Calculated properties

According to full matrix elements in PBEsol, on HSE06's bands, zinc-blende MgSe [F-43m] has a hole mobility μh (full matrix elements) of 17 cm2/V·s.